Simulation summary

PBE run on high quartz (silicon(IV) oxide) finished: unit-cell volume = 125.7 Å³, number of formula units Z = 3, volume per atom = 13.96 Å³
PBE+D3(BJ) run on S1 Se1 Zr1 (space group P3m1) finished: unit-cell volume = 275.8 Å³, number of atoms in the cell = 12, volume per atom = 22.98 Å³